| crystal | symmetry | case | method | remark | result | measured |
|---|---|---|---|---|---|---|
| GaRhTiMg | F-43m, #216 | - | r2SCAN | - | density 6.816 g/cm³; mean distance to the nearest neighbour 2.686 Å; lattice constant a 6.202 Å; mean distance from the Ga site to its 8 nearest neighbours 2.686 Å | - |
| La3TlO5 | R-3m, #166 | - | r2SCAN | - | density 7.18 g/cm³; cohesive energy 6.29 eV/atom | - |
| amorphous Nb55Hf45 oxide | - | - | r2SCAN+rVV10 | a learned potential made the glass | density 6.23 g/cm³ | - |
| Gd3FeIn | Pm-3m | - | PBEsol | - | density 8.294 g/cm³; mean distance to the nearest neighbour 2.733 Å; lattice constant a 5.048 Å; mean distance from the Gd site to its 2 nearest neighbours 2.524 Å | - |
| Sn2LaSb2 | Cmcm, #63 | - | r2SCAN+rVV10 | - | density 6.97 g/cm³ | - |
| GaSi5 | Imm2 | - | r2SCAN | - | density 2.81 g/cm³; energy above competing phases 103 meV/atom; cohesive energy 4.26 eV/atom; states at Fermi level 0.23 per eV per atom | - |
| IrHfBa2O6 | R-3m, #166 | - | r2SCAN | - | density 8.51 g/cm³ | - |
| Ag2SeO3 | P21/c, #14 | nonmagnetic calculation | r2SCAN+rVV10 | - | density 6.68 g/cm³; cohesive energy 3.50 eV/atom | Ag2SeO3 (P21/c): density 5.93 g/cm³ (298 K) |
| W3TaC4 | P-6m2, #187 | - | r2SCAN | - | density 15.19 g/cm³; energy above competing phases 118 meV/atom; cohesive energy 7.98 eV/atom; states at Fermi level 0.33 per eV per atom | - |
| Pt4WHf | Pmmm, #47 | - | PBEsol | - | density 20.18 g/cm³; mean distance to the nearest neighbour 2.761 Å; lattice constant a 2.854 Å; lattice constant b 3.874 Å; lattice constant c 8.504 Å; mean distance from the W site to its 12 nearest neighbours 2.783 Å | - |
| BiFeCl4 | C2/m | - | r2SCAN | - | density 4.05 g/cm³; energy above competing phases 71 meV/atom; cohesive energy 3.01 eV/atom | - |
| amorphous Co68Y22B10 | - | - | r2SCAN | a learned potential made the glass | density 6.948 g/cm³; formation energy -0.013 eV/atom | - |
| chalcopyrite BeSiP2 | - | - | r2SCAN | - | density 2.46 g/cm³; energy above competing phases -153 meV/atom; cohesive energy 4.26 eV/atom | - |
| LaYO2(O2) | Cm | - | r2SCAN | - | density 5.71 g/cm³; energy above competing phases 28 meV/atom; cohesive energy 6.39 eV/atom | - |
| ordered Sb2Te0.5Se2.5 | P21/c, #14 | - | r2SCAN+rVV10 | - | density 5.69 g/cm³; energy above competing phases 16 meV/atom; cohesive energy 2.95 eV/atom | - |
| Ta3InN6 | P21/m, #11 | - | r2SCAN | - | density 11.58 g/cm³; energy above competing phases 229 meV/atom; cohesive energy 6.31 eV/atom; states at Fermi level 0.06 per eV per atom | - |
| Ga4ZrTm | Imm2, #44 | - | r2SCAN | - | density 8.17 g/cm³; energy above competing phases 26 meV/atom; states at Fermi level 0.35 per eV per atom | - |
| a-Al2O3-MgO-TiO2 (molar ratio 40.8:29.6:29.6) | - | - | r2SCAN+rVV10 | a learned potential made the glass | density 3.26 g/cm³ | - |
| W3TiN4 | C2, #5 | - | r2SCAN | - | density 13.65 g/cm³; cohesive energy 6.68 eV/atom; states at Fermi level 0.38 per eV per atom | - |
| Hf3C2O2 | R-3m, #166 | - | r2SCAN | - | density 10.45 g/cm³; energy above competing phases 174 meV/atom; cohesive energy 7.79 eV/atom; states at Fermi level 0.06 per eV per atom | - |
| GaLa | Pm-3m, #221 | - | r2SCAN | - | density 6.453 g/cm³; mean distance to the nearest neighbour 3.267 Å; lattice constant a 3.772 Å; mean distance from the Ga site to its 8 nearest neighbours 3.267 Å | - |
| Rh2BiSbS2 | P21 | 4 + 4 superlattice | HSE06 | - | density 8.888 g/cm³; mean distance to the nearest neighbour 2.467 Å; lattice constant a 6.076 Å; lattice constant b 6.077 Å; lattice constant c 12.16 Å; β of the conventional cell 90.00 ° | - |
| WTi3N6 | Fdd2, #43 | - | r2SCAN | - | density 6.12 g/cm³; cohesive energy 6.21 eV/atom | - |
| W2In3O4 | P21/m, #11 | - | r2SCAN+rVV10 | - | density 9.28 g/cm³; energy above competing phases 123 meV/atom; cohesive energy 5.32 eV/atom; states at Fermi level 0.20 per eV per atom | - |